{"compound": "triclinic C15H22O3", "space_group": "P1", "method": "r2SCAN + SOC", "valence spin splitting [meV]": 0.00, "conduction spin splitting [meV]": 0.00}
{"compound": "trigonal WSnSrO6", "space_group": "P312", "method": "DFT-r2SCAN", "volume [Å³/atom]": 14.5}
{"compound": "trigonal Sr2H2O2ClBr", "space_group": "P3m1", "method": "HSE06+BSE", "reflectance at 589 nm [%]": 8.602, "refractive index at 589 nm": 1.830}
{"compound": "tetragonal Ca4Sr4Ba", "space_group": "I4/mmm", "system": "La-for-Sr substitution (LaSr), on 1 of 12 sublattice sites", "method": "DFT-PBEsol", "density of states within about 0.4 eV of the Fermi level [states/eV per atom]": 1.464}
{"compound": "orthorhombic Ga2PdEr", "space_group": "Cmcm", "method": "DFT-r2SCAN", "interband ε2 (0.5 eV)": 35, "interband ε2 (0.75 eV)": 26, "interband ε2 (1 eV)": 29, "interband ε2 (1.25 eV)": 32, "interband ε2 (1.5 eV)": 24, "interband ε2 (2 eV)": 17}
{"compound": "orthorhombic AmBrCl", "space_group": "Pnma", "method": "r2SCAN+rVV10", "volume [Å³/atom]": 26.0}
{"compound": "LiTlSn2I6", "space_group": "R3", "method": "r2SCAN+rVV10", "volume [Å³/atom]": 39.6}
{"compound": "cubic sodium sulfide (111)/cubic silicon(100) interface, fit 2", "method": "r2SCAN+rVV10 with HSE06 band edges", "valence offset (film less substrate) [eV]": -2.25, "conduction offset (film less substrate) [eV]": 0.221}
{"compound": "orthorhombic Ga2Ni2Ca3", "space_group": "Pbcm", "method": "DFT-r2SCAN", "plasma frequency [eV]": 1.90, "rms Fermi velocity [×10⁵ m/s]": 2.37, "resistivity times mean free path [×10⁻¹⁶ Ω m²]": 36.0, "lowest plasma frequency [eV]": 1.18, "highest plasma frequency [eV]": 2.39, "resistivity times mean free path along best axis [×10⁻¹⁶ Ω m²]": 25.0}
{"compound": "rhombohedral Y2CaK7B15O30", "space_group": "R32", "method": "DFT-r2SCAN", "hydrostatic bulk modulus [GPa]": 42.4}
{"compound": "monoclinic IrNi2Y2", "space_group": "C2/c", "method": "DFT-r2SCAN", "interband ε2 (0.5 eV)": 76, "interband ε2 (0.75 eV)": 53, "interband ε2 (1 eV)": 38, "interband ε2 (1.25 eV)": 30, "interband ε2 (1.5 eV)": 28, "interband ε2 (2 eV)": 23}
{"compound": "trigonal Zn2MgSeTe2", "space_group": "P3m1", "method": "DFT-PBEsol", "electron effective mass [m_e]": 0.11}